[PET-OMat-S (machine-learned potential)] titanium orthosilicate (Pmmm, #47), -1% biaxial strain parallel to (001): average volume per atom = 9 Å^3/atom
[optB88-vdW] TiWVC3 (P3m1): density of electronic states g(E) within roughly 0.2 eV on either side of the Fermi level = 0.508 states/eV per atom